Simulation summary

Ba2NpO2(PO4)2 in No. 12 by r2SCAN+U => computed bandgap 2.20 eV
C2H5KN3O4PS in No. 2 by r2SCAN+rVV10 => compression modulus 19 GPa
MgGa2SnN4 in No. 42 by MS1 => E_onset (α = 10 μm⁻¹) 3.045 eV, reflectance at 589 nm 18.74 %, refractive index at 589 nm 2.498, extinction coefficient at 589 nm 0.247, refractive index at 193 nm 2.601, extinction coefficient at 193 nm 1.089
MgB2C2 in Pnnm by r²SCAN => one-dimensional r.m.s. amplitude of vibration of magnesium atoms at 298 K 0.078 Å, one-dimensional r.m.s. amplitude of vibration of boron atoms at 298 K 0.061 Å, one-dimensional r.m.s. amplitude of vibration of carbon atoms at 298 K 0.062 Å